| Formula | Symmetry | System | Method | Result |
|---|---|---|---|---|
| PPt3Y | Pm, monoclinic | S on the P site (S_{P}), 1/6 substitution | DFT-r2SCAN | density of states within about 0.4 eV of the Fermi level 0.459 states/eV per atom |
| Al4CoNi3 | Pmmm, orthorhombic | Sn on the Al site (Sn_{Al}) (next to 4 Co and 4 Ni), 1/16 substitution | HSE12s | density of states within about 0.4 eV of the Fermi level 0.163 states/eV per atom; spin polarisation near the Fermi level 12.48 %; net spin moment of the cell 10.33 μB; largest spin moment on one atom 1.639 μB |